Computed values

* Ni2AgZn3 (space group P4/mmm): r²SCAN mean Bader charge on nickel atoms -0.25 e, mean Bader charge on silver atoms -0.20 e, mean Bader charge on zinc atoms 0.24 e
* La3YSe6 (space group R-3): r2SCAN+rVV10 mean Bader charge on lanthanum atoms 1.88 e, mean Bader charge on yttrium atoms 1.97 e, mean Bader charge on selenium atoms -1.27 e
* Sc2FeB6 (space group Pbam): r²SCAN mean Bader charge on scandium atoms 1.66 e, mean Bader charge on iron atoms 0.37 e, mean Bader charge on boron atoms -0.61 e
* Zr2MnGa2 (space group P4/mbm): r²SCAN mean Bader charge on zirconium atoms 1.34 e, mean Bader charge on manganese atoms 0.01 e, mean Bader charge on gallium atoms -1.35 e
* MnPd3Zn (space group Cmcm): r²SCAN mean Bader charge on manganese atoms 0.91 e, mean Bader charge on palladium atoms -0.44 e, mean Bader charge on zinc atoms 0.41 e
* kaolinite Al2Si2O5(OH)4: r2SCAN+rVV10 mean Bader charge on aluminum atoms 2.60 e, mean Bader charge on hydrogen atoms 0.61 e, mean Bader charge on silicon atoms 3.34 e, mean Bader charge on oxygen atoms -1.59 e
* Zr2Nb2Rh (space group I4/mmm, tetragonal): r²SCAN mean Bader charge on zirconium atoms 1.17 e, mean Bader charge on niobium atoms -0.33 e, mean Bader charge on rhodium atoms -1.66 e
* K2MnU3O11 (space group R-3c, rhombohedral): r2SCAN+U mean Bader charge on potassium atoms 0.87 e, mean Bader charge on manganese atoms 1.62 e, mean Bader charge on uranium atoms 3.03 e, mean Bader charge on oxygen atoms -1.13 e
* SrCaCu(PO4)2 (space group P-1): r2SCAN+U mean Bader charge on strontium atoms 1.71 e, mean Bader charge on calcium atoms 1.63 e, mean Bader charge on copper atoms 1.28 e, mean Bader charge on phosphorus atoms 3.86 e, mean Bader charge on oxygen atoms -1.54 e
* BaCoNiGe2 (space group I-4m2, tetragonal): r²SCAN mean Bader charge on barium atoms 1.29 e, mean Bader charge on cobalt atoms -0.08 e, mean Bader charge on nickel atoms -0.27 e, mean Bader charge on germanium atoms -0.47 e
* MgHfIrPt (space group I-4m2, tetragonal): r²SCAN mean Bader charge on magnesium atoms 1.61 e, mean Bader charge on hafnium atoms 1.82 e, mean Bader charge on iridium atoms -1.75 e, mean Bader charge on platinum atoms -1.68 e
* LiEu4(CN2)3I3 (space group P6_3/mmc, hexagonal): r²SCAN mean Bader charge on lithium atoms 0.90 e, mean Bader charge on europium atoms 1.57 e, mean Bader charge on carbon atoms 1.69 e, mean Bader charge on nitrogen atoms -1.63 e, mean Bader charge on iodine atoms -0.82 e
* CuCrO2 (space group C2/m, monoclinic): r2SCAN+U mean Bader charge on copper atoms 0.60 e, mean Bader charge on chromium atoms 1.85 e, mean Bader charge on oxygen atoms -1.22 e
* Fe3Al (space group Immm, orthorhombic): r²SCAN mean Bader charge on iron atoms -0.44 e, mean Bader charge on aluminum atoms 1.31 e
* Li2PtH2 (space group Immm, orthorhombic): r²SCAN mean Bader charge on lithium atoms 0.87 e, mean Bader charge on platinum atoms -0.83 e, mean Bader charge on hydrogen atoms -0.46 e
* KAgPuBr6 (space group P-31c, trigonal): r2SCAN+U mean Bader charge on potassium atoms 0.87 e, mean Bader charge on silver atoms 0.56 e, mean Bader charge on plutonium atoms 2.13 e, mean Bader charge on bromine atoms -0.59 e